With learned potential, on a structure that it relaxed and DFT didn't, we obtain for the (100) surface of tetragonal V₂CuGa₄ (P4/mbm) (slab: large) an adsorption energy of H by a learned potential, on a structure that it relaxed and DFT didn't of -0.90 eV, an adsorption energy of S by a learned potential, on a structure that it relaxed and DFT didn't of -2.50 eV and an adsorption energy of H less that of S by a learned potential, on a structure that it relaxed and DFT didn't of 1.59 eV.